Calculated properties

Formula	Space group	Method	Remark	Result
BiMgSbSr2	Cmc21	HSE06 + SOC	-	intrinsic conductivity normalised by the relaxation time τ at 600 K 0.00084 ×10¹⁸ per Ω m s; intrinsic conductivity normalised by the relaxation time τ at 900 K 0.027 ×10¹⁸ per Ω m s
BeCdSn2As4	I-42m	HSE06 + SOC	-	undoped electrical conductivity over relaxation time along the a axis at 300 K 1.1e-05 ×10¹⁸ per Ω m s; undoped electrical conductivity over relaxation time along the a axis at 600 K 0.013 ×10¹⁸ per Ω m s; undoped electrical conductivity over relaxation time along the a axis at 900 K 0.19 ×10¹⁸ per Ω m s; relaxation-time-normalized electrical conductivity of the undoped crystal parallel to the c axis at 300 K 9.3e-06 ×10¹⁸ per Ω m s; relaxation-time-normalized electrical conductivity of the undoped crystal parallel to the c axis at 600 K 0.011 ×10¹⁸ per Ω m s; relaxation-time-normalized electrical conductivity of the undoped crystal parallel to the c axis at 900 K 0.16 ×10¹⁸ per Ω m s
MoTe2 (molybdenum ditelluride)	P-6m2	HSE06 + SOC	-	undoped electrical conductivity over relaxation time along the a axis at 600 K 0.00017 ×10¹⁸ per Ω m s; undoped electrical conductivity over relaxation time along the a axis at 900 K 0.014 ×10¹⁸ per Ω m s
NbS4Sc	C2/m	r²SCAN + SOC	The undoped crystal's own electrons and holes change the coefficient by 10 μV/K or more up to 10²⁰ per cm³ at 300 K, up to 10²⁰ at 600 K and up to 10²⁰ at 900 K, and the second set's often at heavier doping and lower temperature too. Those values, of which some even have their sign reversed, hang on the gap, and on giving electrons and holes the same relaxation time. r2SCAN usually makes a gap too narrow. HSE06 gives these bands a gap of 0.32 eV	undoped σ/τ along the least conducting axis at 300 K 0.51 ×10¹⁸ per Ω m s; undoped σ/τ along the least conducting axis at 600 K 1.9 ×10¹⁸ per Ω m s; undoped σ/τ along the least conducting axis at 900 K 4.4 ×10¹⁸ per Ω m s
As2Mg2Sr	P-3m1	HSE06 + SOC	-	undoped electrical conductivity over relaxation time along the a axis at 900 K 0.00015 ×10¹⁸ per Ω m s; relaxation-time-normalized electrical conductivity of the undoped crystal parallel to the c axis at 900 K 6.3e-05 ×10¹⁸ per Ω m s
Ca3H2Sn	Cmcm	r²SCAN + SOC	The undoped crystal's own electrons and holes change the coefficient by 10 μV/K or more up to 10¹⁹ per cm³ at 600 K and up to 10²⁰ at 900 K, and the second set's often at heavier doping and lower temperature too. Those values, of which some even have their sign reversed, hang on the gap, and on giving electrons and holes the same relaxation time. r2SCAN usually makes a gap too narrow. HSE06 gives these bands a gap of 0.51 eV	undoped electrical conductivity over relaxation time along the a axis at 300 K 0.0017 ×10¹⁸ per Ω m s; undoped electrical conductivity over relaxation time along the a axis at 600 K 0.13 ×10¹⁸ per Ω m s; undoped electrical conductivity over relaxation time along the a axis at 900 K 0.64 ×10¹⁸ per Ω m s; intrinsic σ/τ along b at 300 K 0.00063 ×10¹⁸ per Ω m s; intrinsic σ/τ along b at 600 K 0.066 ×10¹⁸ per Ω m s; intrinsic σ/τ along b at 900 K 0.46 ×10¹⁸ per Ω m s
Mo2Se2Te4W	P3m1	r²SCAN + SOC	The undoped crystal's own electrons and holes change the coefficient by 10 μV/K or more up to 10¹⁹ per cm³ at 600 K and up to 10²⁰ at 900 K, and the second set's often at heavier doping and lower temperature too. Those values, of which some even have their sign reversed, hang on the gap, and on giving electrons and holes the same relaxation time. r2SCAN usually makes a gap too narrow. HSE06 gives these bands a gap of 0.71 eV	intrinsic conductivity normalised by the relaxation time τ at 300 K 0.00021 ×10¹⁸ per Ω m s; intrinsic conductivity normalised by the relaxation time τ at 600 K 0.057 ×10¹⁸ per Ω m s; intrinsic conductivity normalised by the relaxation time τ at 900 K 0.47 ×10¹⁸ per Ω m s
Cu2S2SeZr	C2/m	r²SCAN + SOC	The undoped crystal's own electrons and holes change the coefficient by 10 μV/K or more up to 10¹⁸ per cm³ at 600 K and up to 10¹⁹ at 900 K, and the second set's often at heavier doping and lower temperature too. Those values hang on the gap, and on giving electrons and holes the same relaxation time. r2SCAN usually makes a gap too narrow. HSE06 gives these bands a gap of 1.23 eV	intrinsic conductivity per unit relaxation time (σ/τ) along the best-conducting principal axis at T = 600 K 0.014 ×10¹⁸ per Ω m s; intrinsic conductivity per unit relaxation time (σ/τ) along the best-conducting principal axis at T = 900 K 0.24 ×10¹⁸ per Ω m s; undoped σ/τ along the second-best conducting axis at 600 K 0.0045 ×10¹⁸ per Ω m s; undoped σ/τ along the second-best conducting axis at 900 K 0.076 ×10¹⁸ per Ω m s; undoped σ/τ along the least conducting axis at 600 K 0.0029 ×10¹⁸ per Ω m s; undoped σ/τ along the least conducting axis at 900 K 0.044 ×10¹⁸ per Ω m s
hexagonal antiperovskite Ba3NSb	-	r²SCAN + SOC	The undoped crystal's own electrons and holes change the coefficient by 10 μV/K or more up to 10¹⁸ per cm³ at 900 K, and the second set's often at heavier doping and lower temperature too. Those values hang on the gap, and on giving electrons and holes the same relaxation time. r2SCAN usually makes a gap too narrow. HSE06 gives these bands a gap of 1.30 eV	intrinsic conductivity normalised by the relaxation time τ at 600 K 0.00023 ×10¹⁸ per Ω m s; intrinsic conductivity normalised by the relaxation time τ at 900 K 0.011 ×10¹⁸ per Ω m s
CaGe2Rh2	I4/mmm	r²SCAN + SOC	The undoped crystal's own electrons and holes change the coefficient by 10 μV/K or more up to 10²¹ per cm³ at 300 K, up to 10²¹ at 600 K and up to 10²¹ at 900 K, and the second set's often at heavier doping and lower temperature too. Those values hang on the overlap, and on giving electrons and holes the same relaxation time. HSE06 gives these bands no gap	intrinsic conductivity normalised by the relaxation time τ at 300 K 390 ×10¹⁸ per Ω m s; intrinsic conductivity normalised by the relaxation time τ at 600 K 390 ×10¹⁸ per Ω m s; intrinsic conductivity normalised by the relaxation time τ at 900 K 390 ×10¹⁸ per Ω m s
Ag2BiLaO2Se2	P4mm	r²SCAN + SOC	The undoped crystal's own electrons and holes change the coefficient by 10 μV/K or more up to 10¹⁸ per cm³ at 600 K and up to 10²⁰ at 900 K, and the second set's often at heavier doping and lower temperature too. Those values, of which some even have their sign reversed, hang on the gap, and on giving electrons and holes the same relaxation time. r2SCAN usually makes a gap too narrow. HSE06 gives these bands a gap of 0.92 eV	intrinsic conductivity normalised by the relaxation time τ at 300 K 7.2e-05 ×10¹⁸ per Ω m s; intrinsic conductivity normalised by the relaxation time τ at 600 K 0.046 ×10¹⁸ per Ω m s; intrinsic conductivity normalised by the relaxation time τ at 900 K 0.47 ×10¹⁸ per Ω m s
CuSSeY	P3m1	r²SCAN + SOC	-	intrinsic conductivity normalised by the relaxation time τ at 900 K 0.0020 ×10¹⁸ per Ω m s
ordered ZnSnSb0.5P1.5	C2	r²SCAN + SOC	The undoped crystal's own electrons and holes change the coefficient by 10 μV/K or more up to 10¹⁸ per cm³ at 900 K, and the second set's often at heavier doping and lower temperature too. Those values hang on the gap, and on giving electrons and holes the same relaxation time. r2SCAN usually makes a gap too narrow. HSE06 gives these bands a gap of 1.00 eV	intrinsic conductivity normalised by the relaxation time τ at 600 K 0.0048 ×10¹⁸ per Ω m s; intrinsic conductivity normalised by the relaxation time τ at 900 K 0.083 ×10¹⁸ per Ω m s
β-zirconium monosilicide	Cmcm	r²SCAN + SOC	The undoped crystal's own electrons and holes change the coefficient by 10 μV/K or more up to 10²¹ per cm³ at 300 K, up to 10²¹ at 600 K and up to 10²¹ at 900 K, and the second set's often at heavier doping and lower temperature too. Those values, of which some even have their sign reversed, hang on the overlap, and on giving electrons and holes the same relaxation time. HSE06 gives these bands no gap	intrinsic conductivity normalised by the relaxation time τ at 300 K 260 ×10¹⁸ per Ω m s; intrinsic conductivity normalised by the relaxation time τ at 600 K 260 ×10¹⁸ per Ω m s; intrinsic conductivity normalised by the relaxation time τ at 900 K 260 ×10¹⁸ per Ω m s
Cu2Se2SnTe2Zn	C2	HSE06 + SOC	-	intrinsic conductivity per unit relaxation time (σ/τ) along the best-conducting principal axis at T = 300 K 6.8e-05 ×10¹⁸ per Ω m s; intrinsic conductivity per unit relaxation time (σ/τ) along the best-conducting principal axis at T = 600 K 0.028 ×10¹⁸ per Ω m s; intrinsic conductivity per unit relaxation time (σ/τ) along the best-conducting principal axis at T = 900 K 0.28 ×10¹⁸ per Ω m s; undoped σ/τ along the second-best conducting axis at 300 K 5.9e-05 ×10¹⁸ per Ω m s; undoped σ/τ along the second-best conducting axis at 600 K 0.025 ×10¹⁸ per Ω m s; undoped σ/τ along the second-best conducting axis at 900 K 0.26 ×10¹⁸ per Ω m s
La4N2STe2	C2/m	r²SCAN + SOC	The undoped crystal's own electrons and holes change the coefficient by 10 μV/K or more up to 10¹⁹ per cm³ at 900 K, and the second set's often at heavier doping and lower temperature too. Those values hang on the gap, and on giving electrons and holes the same relaxation time. r2SCAN usually makes a gap too narrow. HSE06 gives these bands a gap of 1.10 eV	intrinsic conductivity per unit relaxation time (σ/τ) along the best-conducting principal axis at T = 600 K 0.0042 ×10¹⁸ per Ω m s; intrinsic conductivity per unit relaxation time (σ/τ) along the best-conducting principal axis at T = 900 K 0.10 ×10¹⁸ per Ω m s; undoped σ/τ along the second-best conducting axis at 600 K 0.0038 ×10¹⁸ per Ω m s; undoped σ/τ along the second-best conducting axis at 900 K 0.072 ×10¹⁸ per Ω m s; undoped σ/τ along the least conducting axis at 600 K 0.0023 ×10¹⁸ per Ω m s; undoped σ/τ along the least conducting axis at 900 K 0.043 ×10¹⁸ per Ω m s